Calculated properties

1. hexagonal Y2CBi in P63/mmc: DFT-r2SCAN hull distance 58 meV atom⁻¹, atomization energy per atom 5.27 eV per atom, DOS(E_F) 0.27 per eV per atom, bare linear specific-heat coefficient γ_b 2.56 mJ/(mol K²), density 7.26 g/cc, spin-orbit-corrected formation energy per atom -0.725 eV per atom
2. Fe6SiN2 in P-31m, at 15 GPa: PBEsol+DMFT γ 62.865 mJ/(mol K²)
3. cubic HfMnCo2 in Fm-3m: DFT-r2SCAN hull distance 0.0 meV atom⁻¹, atomization energy per atom 5.10 eV per atom, DOS(E_F) 0.38 per eV per atom, bare linear specific-heat coefficient γ_b 3.60 mJ/(mol K²), density 10.59 g/cc, spin-orbit-corrected formation energy per atom -0.346 eV per atom
4. triclinic Y2BiO5 in P-1: PET-MAD, harmonic, on a structure that the potential relaxed and DFT didn't upper-to-lower edge frequency ratio of the lowest phonon band gap (machine-learning potential, 1 if no gap) 1.01, zero-point energy from a machine-learned potential 56.8 meV atom⁻¹, vibrational entropy at 298 K from a machine-learning potential 177.6 J/(mol K)
5. half-Heusler NbCoSn: DFT-r2SCAN S_vib(50 K) 5.4 J/(mol K), S_vib(100 K) 24.0 J/(mol K), S_vib(200 K) 60.9 J/(mol K), S_vib(298 K) 87.3 J/(mol K), S_vib(600 K) 137.4 J/(mol K), S_vib(1000 K) 175.2 J/(mol K)
6. orthorhombic La7Pd2Ag2 in Imm2: DFT-r2SCAN hull distance 41 meV atom⁻¹, atomization energy per atom 4.15 eV per atom, DOS(E_F) 0.88 per eV per atom, bare linear specific-heat coefficient γ_b 22.9 mJ/(mol K²), density 6.84 g/cc
7. cubic Ir3Co in Pm-3m: PBEsol+DMFT γ 17.216 mJ/(mol K²)
8. BaIrSbO6 in P312: DFT-r2SCAN S_vib(50 K) 21.6 J/(mol K), S_vib(100 K) 60.3 J/(mol K), S_vib(200 K) 134.1 J/(mol K), S_vib(298 K) 195.3 J/(mol K), S_vib(600 K) 330.3 J/(mol K), S_vib(1000 K) 439.2 J/(mol K)
9. rhombohedral NiAuSn6 in R-3: PBEsol+DMFT γ 8.776 mJ/(mol K²)
10. monoclinic Fe2Ni3Pd2 in C2/m: DFT-r2SCAN hull distance 108 meV atom⁻¹, atomization energy per atom 4.53 eV per atom, DOS(E_F) 0.72 per eV per atom, bare linear specific-heat coefficient γ_b 11.83 mJ/(mol K²), density 9.60 g/cc
11. Mg2NiPdAs2 in Ibam: DFT-r2SCAN hull distance 58 meV atom⁻¹, atomization energy per atom 3.53 eV per atom, DOS(E_F) 0.38 per eV per atom, bare linear specific-heat coefficient γ_b 5.40 mJ/(mol K²), density 6.06 g/cc
12. orthorhombic VPt5 in Cmmm: PBEsol+DMFT γ 28.242 mJ/(mol K²)
13. hexagonal Y10IrAl3 in P63/mmc: DFT-r2SCAN hull distance 8 meV atom⁻¹, atomization energy per atom 4.62 eV per atom, DOS(E_F) 0.90 per eV per atom, bare linear specific-heat coefficient γ_b 29.7 mJ/(mol K²), density 4.98 g/cc, spin-orbit-corrected formation energy per atom -0.395 eV per atom
14. TiPtAl2 in P4/mmm: PET-OMAD-S (machine-learned potential) lowest zone-center optical phonon frequency (negative if imaginary) 111.3 cm⁻¹, average linear thermal expansion coefficient at 300 K 13.59 ×10⁻⁶ K⁻¹, Gruneisen gamma at 300 K 2.341, C_p(300 K) 92.64 J/(mol K), S at 298.15 K 115.88 J/(mol K)
15. orthorhombic BaYNiO4 in Pnma: PET-OMat, harmonic, at constant volume, on a structure that the potential relaxed and DFT didn't harmonic vibrational heat capacity at T = 298 K using a machine-learning force field (MLFF) 149.8 J/(mol K)
16. hexagonal HfTiAsP in P-6m2: PBEsol+DMFT γ 3.364 mJ/(mol K²)
17. cubic ZrPtIn in F-43m: PET-OMAD-S (machine-learned potential) lowest zone-center optical phonon frequency (negative if imaginary) 141.3 cm⁻¹, average linear thermal expansion coefficient at 300 K 10.14 ×10⁻⁶ K⁻¹, Gruneisen gamma at 300 K 2.039, C_p(300 K) 73.80 J/(mol K), S at 298.15 K 120.75 J/(mol K)
18. monoclinic Sc3ZrO6 in P21/m: DFT-r2SCAN hull distance 70 meV atom⁻¹, atomization energy per atom 7.16 eV per atom, DOS(E_F) 0.06 per eV per atom, bare linear specific-heat coefficient γ_b 1.4 mJ/(mol K²), density 4.83 g/cc
19. monoclinic Ca3RuGa3 in C2/m: DFT-r2SCAN hull distance 21 meV atom⁻¹, atomization energy per atom 3.47 eV per atom, DOS(E_F) 0.57 per eV per atom, bare linear specific-heat coefficient γ_b 9.38 mJ/(mol K²), density 4.34 g/cc
20. LaRhTe in F-43m: PET-OMAD-S (machine-learned potential) lowest zone-center optical phonon frequency (negative if imaginary) 85.06 cm⁻¹, average linear thermal expansion coefficient at 300 K 18.38 ×10⁻⁶ K⁻¹, Gruneisen gamma at 300 K 3.335, C_p(300 K) 77.19 J/(mol K), S at 298.15 K 132.36 J/(mol K)
21. rhombohedral Sr2IrGa in R3m: r2SCAN+rVV10 hull distance 0.0 meV atom⁻¹, atomization energy per atom 4.10 eV per atom, DOS(E_F) 0.60 per eV per atom, bare linear specific-heat coefficient γ_b 5.68 mJ/(mol K²), density 5.60 g/cc, spin-orbit-corrected formation energy per atom -0.454 eV per atom
22. monoclinic Pd2Pt5Zn2 in C2/m: DFT-r2SCAN hull distance 30 meV atom⁻¹, atomization energy per atom 4.70 eV per atom, DOS(E_F) 0.82 per eV per atom, bare linear specific-heat coefficient γ_b 17.28 mJ/(mol K²), density 16.47 g/cc, spin-orbit-corrected formation energy per atom -0.295 eV per atom
23. Sr2Pd9Sn4 in P-3m1: DFT-r2SCAN hull distance 87 meV atom⁻¹, atomization energy per atom 4.14 eV per atom, DOS(E_F) 0.44 per eV per atom, bare linear specific-heat coefficient γ_b 15.6 mJ/(mol K²), density 8.72 g/cc, spin-orbit-corrected formation energy per atom -0.565 eV per atom
24. hexagonal LaYAl in P-6m2: DFT-r2SCAN hull distance 63 meV atom⁻¹, atomization energy per atom 4.16 eV per atom, DOS(E_F) 0.95 per eV per atom, bare linear specific-heat coefficient γ_b 6.69 mJ/(mol K²), density 4.91 g/cc
25. hexagonal Hf6CuBi2 in P-62m: DFT-r2SCAN hull distance 0.0 meV atom⁻¹, atomization energy per atom 5.40 eV per atom, DOS(E_F) 0.63 per eV per atom, bare linear specific-heat coefficient γ_b 13.32 mJ/(mol K²), density 13.27 g/cc, spin-orbit-corrected formation energy per atom -0.204 eV per atom
26. tetragonal V2AuAl in I4/mmm: DFT-r2SCAN hull distance 0.0 meV atom⁻¹, atomization energy per atom 4.46 eV per atom, DOS(E_F) 0.49 per eV per atom, bare linear specific-heat coefficient γ_b 4.60 mJ/(mol K²), density 9.10 g/cc, spin-orbit-corrected formation energy per atom -0.396 eV per atom
27. rhombohedral SrMgRhCu in R3m: DFT-r2SCAN hull distance 74 meV atom⁻¹, atomization energy per atom 3.42 eV per atom, DOS(E_F) 0.46 per eV per atom, bare linear specific-heat coefficient γ_b 4.36 mJ/(mol K²), density 5.11 g/cc
28. trigonal PbRu2O6 in P-31m: PBEsol+DMFT γ 16.299 mJ/(mol K²)
29. hexagonal TmMnGe in P-62m: DFT-r2SCAN hull distance 13 meV atom⁻¹, DOS(E_F) 0.71 per eV per atom, bare linear specific-heat coefficient γ_b 5.01 mJ/(mol K²), density 8.60 g/cc, net magnetic moment excluding 4f moments 0.00 μB per formula unit
30. stannite copper cobalt tin sulfide (Cu2CoSnS4): DFT-r2SCAN isochoric molar heat capacity at 50 K 52.8 J/(mol K), isochoric molar heat capacity at 100 K 107.2 J/(mol K), isochoric molar heat capacity at 200 K 163.2 J/(mol K), isochoric molar heat capacity at 298 K 180.8 J/(mol K), isochoric molar heat capacity at 600 K 194.4 J/(mol K), isochoric molar heat capacity at 1000 K 197.6 J/(mol K)
31. BaBe2(BO3)2 in Fddd: DFT-r2SCAN S_vib(50 K) 13 J/(mol K), S_vib(100 K) 43 J/(mol K), S_vib(200 K) 102 J/(mol K), S_vib(298 K) 157 J/(mol K), S_vib(600 K) 293 J/(mol K), S_vib(1000 K) 415 J/(mol K)
32. tetragonal ScMgPd6 in P4/mmm: DFT-r2SCAN hull distance 5 meV atom⁻¹, atomization energy per atom 4.46 eV per atom, DOS(E_F) 0.83 per eV per atom, bare linear specific-heat coefficient γ_b 15.76 mJ/(mol K²), density 9.51 g/cc